DFT results

- La10Sn3As3 (P-62m): r²SCAN states at Fermi level with spin-orbit coupling 0.77 per eV per atom
- Cr4GaTa (F-43m, cubic): r²SCAN states at Fermi level with spin-orbit coupling 0.40 per eV per atom
- Al5Pt3Sc2 (Cmc2_1, orthorhombic): r²SCAN states at Fermi level with spin-orbit coupling 0.41 per eV per atom, cohesive energy with spin-orbit coupling 5.20 eV/atom
- pašavaite (Pb2Pd3Te2): r²SCAN states at Fermi level with spin-orbit coupling 0.25 per eV per atom
- Al4AuGe2La (R-3m, rhombohedral): r²SCAN states at Fermi level with spin-orbit coupling 0.21 per eV per atom
- CuRh2Ta (P4/mmm, tetragonal): r²SCAN states at Fermi level with spin-orbit coupling 0.14 per eV per atom, cohesive energy with spin-orbit coupling 5.98 eV/atom
- Ag6Au5Zn (C2/m, monoclinic): r²SCAN states at Fermi level with spin-orbit coupling 0.28 per eV per atom
- W3MoAl (C2/m): r²SCAN states at Fermi level with spin-orbit coupling 0.50 per eV per atom
- CoAuSe2 (P63/mmc): r²SCAN states at Fermi level with spin-orbit coupling 0.10 per eV per atom
- Pd2Pt3Cu2 (C2/m): r²SCAN states at Fermi level with spin-orbit coupling 0.95 per eV per atom
- HfFe6Ge6 (Immm): r²SCAN states at Fermi level with spin-orbit coupling 0.39 per eV per atom
- RbTe4Tl2U (P2/m, monoclinic): r²SCAN+rVV10 states at Fermi level with spin-orbit coupling 0.52 per eV per atom
- MgZrIrPd (F-43m): r²SCAN states at Fermi level with spin-orbit coupling 0.54 per eV per atom
- Ga2IrPt (P4/mmm, tetragonal): r²SCAN states at Fermi level with spin-orbit coupling 0.25 per eV per atom
- IrNi (Pnma, orthorhombic): r²SCAN states at Fermi level with spin-orbit coupling 1.19 per eV per atom, cohesive energy with spin-orbit coupling 5.45 eV/atom
- AgF8Hg2Tl (Pmmm, orthorhombic): r²SCAN states at Fermi level with spin-orbit coupling 0.19 per eV per atom
- Al7Ca3Ir4 (C2/m, monoclinic): r²SCAN states at Fermi level with spin-orbit coupling 0.42 per eV per atom, cohesive energy with spin-orbit coupling 4.77 eV/atom
- Ca2Pd5SbZn2 (P4/mbm, tetragonal): r²SCAN states at Fermi level with spin-orbit coupling 0.24 per eV per atom
- PtCu15Au4 (P4/mmm): r²SCAN states at Fermi level with spin-orbit coupling 0.22 per eV per atom
- La3IrGe3 (C2/m): r²SCAN states at Fermi level with spin-orbit coupling 0.65 per eV per atom
- Al3C3Mn4W2 (C2/c, monoclinic): r²SCAN states at Fermi level with spin-orbit coupling 0.34 per eV per atom, cohesive energy with spin-orbit coupling 5.26 eV/atom
- Au2Pd3V (C2/m, monoclinic): r²SCAN states at Fermi level with spin-orbit coupling 0.57 per eV per atom
- NiAs-type PtSb (P6_3/mmc, hexagonal): r²SCAN states at Fermi level with spin-orbit coupling 0.45 per eV per atom
- LiSrMgSn2 (I-4m2): r²SCAN states at Fermi level with spin-orbit coupling 0.24 per eV per atom